| Formula | Space group | System | Theory | Remark | net spin moment [Bohr magnetons per atom] | expt. |
|---|---|---|---|---|---|---|
| ZrBaTe3 | No. 63 | - | r2SCAN+rVV10 | - | 0.0 | - |
| Au2AgCsS2 | No. 63 | - | r2SCAN+rVV10 | - | 0.0 | - |
| SnPtPdO6 | No. 146 | - | r2SCAN+rVV10 | - | 0.0 | - |
| Ta2ZnGa2Al3 | P-4m2 | - | r²SCAN | - | 0.0 | - |
| Mn3SiC | No. 166 | - | r²SCAN | - | 0.0 | - |
| LiMoAsO6 | R3 | - | r²SCAN | - | 0.0 | - |
| A15 V3Ir | Pm-3n | - | r²SCAN | - | 0.0 | - |
| EuGeSi | No. 164 | - | r²SCAN | - | 0.0 | - |
| Mg3In2As4 | P-43m | - | rev-vdW-DF2 | - | 0.0 | - |
| LaBN | No. 63 | - | r²SCAN | - | 0.0 | - |
| NiCr2O4 | Fd-3m | +4.5% biaxial strain in the (001) plane, other dimensions held | optB88-vdW | - | 0.6 | unstrained NiCr2O4 (spinel, Fd-3m): saturation moment per atom 0.0471 μB |
| RhSi | No. 62 | - | r²SCAN | - | 0.0 | - |
| Ni3(SeO3)3·H2O | No. 2 | - | r2SCAN+U | the magnetic order is undecided | 0.0 | - |
| CaSi(BO3)2 | R-3 | - | HSE06 | - | 0.0 | - |
| ZnCuLuSe3 | No. 36 | - | r²SCAN | - | 0.0 | - |
| U2CSe2 | No. 62 | - | r2SCAN+rVV10 | - | 0.8 | - |
| LaNiHg2 | Cmcm | - | r²SCAN | - | 0.0 | - |
| C4H10O3Se3 | No. 1 | - | r2SCAN+D3 | - | 0.0 | - |
| VAlO4 | No. 131 | - | r²SCAN | - | 0.0 | - |
| ZrBeP | P63/mmc | - | r²SCAN | - | 0.0 | - |
| Sr3Sb2O3 | No. 186 | - | r²SCAN | - | 0.0 | - |
| BeP2O6 | No. 20 | - | r2SCAN+rVV10 | - | 0.0 | - |
| AcN | No. 225 | - | PBE | - | 0.0 | - |
| Bi2PbSe4 | No. 166 | - | rev-vdW-DF2 | - | 0.0 | - |
| α-Li3Sb | - | - | r²SCAN | - | 0.0 | - |
| KLaTc2O6 | Cmmm | - | r²SCAN | - | 0.0 | - |
| Fe4K3Cl12 | No. 1 | - | r2SCAN+U+rVV10 | - | 0.0 | - |
| LiCs2P7 | No. 1 | - | r²SCAN | - | 0.0 | - |
| RbFe2O2(PO4) | I-42d | - | r²SCAN | - | 0.0 | - |
| AlZn3PS3 | No. 160 | - | r²SCAN | - | 0.0 | - |
| GaZnTlSe4 | No. 82 | - | optB86b-vdW | - | 0.0 | - |
| CoGaO3 | No. 221 | in the unit cell of InCoO3 | PBEsol | doubtful | 0.3 | - |